Q: What does PET-OMAD-S (machine-learned potential) give for GeO2 (space group I41/amd)?
A: The unit-cell volume is 125.8 Å³ and the number of atoms in the cell is 12.

Q: What does r2SCAN meta-GGA give for KInF3 (space group P-1)?
A: The unit-cell volume (10 atoms) is 191.3 Å³ and the volume per atom is 19.13 Å³.